Calculated properties

[DFT-r2SCAN] Ag1 Ba1 Mg1 [P-62m]: ε_1 at 633 nm = -10, imaginary part of the dielectric function at 633 nm = 13
[DFT-r2SCAN] Ba3 Mg7 Pt4 [C2/m]: ε_1 at 633 nm = -7.8, imaginary part of the dielectric function at 633 nm = 15
[DFT-r2SCAN] TaW3 [R-3m]: ε_1 at 633 nm = -3.1, imaginary part of the dielectric function at 633 nm = 25
[DFT-r2SCAN] Al1 Cu2 Zn1 [Pmm2]: ε_1 at 633 nm = 4.6, imaginary part of the dielectric function at 633 nm = 13
[DFT-r2SCAN] YbCdPb [P-62m]: ε_1 at 633 nm = 3.6, imaginary part of the dielectric function at 633 nm = 32
[DFT-r2SCAN] Mo1 Nb4 V1 [P-3m1]: ε_1 at 633 nm = -4.5, imaginary part of the dielectric function at 633 nm = 26
[DFT-r2SCAN] Ir [R-3m]: ε_1 at 633 nm = -15, imaginary part of the dielectric function at 633 nm = 38
[DFT-r2SCAN] Ba1 In3 Pd2 [Cmcm]: ε_1 at 633 nm = -3.7, imaginary part of the dielectric function at 633 nm = 16
[r2SCAN+rVV10] La2PBr2 [P-3m1]: ε_1 at 633 nm = 3.0, imaginary part of the dielectric function at 633 nm = 3.7
[DFT-r2SCAN] Mo3 Ru1 V3 [P21/m]: ε_1 at 633 nm = -2.2, imaginary part of the dielectric function at 633 nm = 34
[r2SCAN+rVV10] As1 La2 Se1 [R-3m]: ε_1 at 633 nm = 5.5, imaginary part of the dielectric function at 633 nm = 1.2
[DFT-r2SCAN] Ir1 Nb1 Ni2 [Pmmn]: ε_1 at 633 nm = 8.1, imaginary part of the dielectric function at 633 nm = 34